* As2Cu2O7 (C2/c): r²SCAN mean onsite force constant of the copper atoms 200 N/m, mean onsite force constant of the arsenic atoms 743 N/m, mean onsite force constant of the oxygen atoms 274 N/m
* Cu2Mn3NiO8 (R-3m): r2SCAN+U mean onsite force constant of the copper atoms 99 N/m, mean onsite force constant of the nickel atoms 229 N/m, mean onsite force constant of the manganese atoms 379 N/m, mean onsite force constant of the oxygen atoms 189 N/m